Computed values

| Compound | Symmetry | Theory | Result |
|---|---|---|---|
| Ca5TaSb3O15 | P3m1 | PBEsol | unit-cell volume 304.9 Å³; number of atoms in the cell 24 |
| CaRu2Ga2B | P4/mmm | r²SCAN | unit cell volume (6 atoms) 95.28 Å³; volume per atom 15.88 Å³ |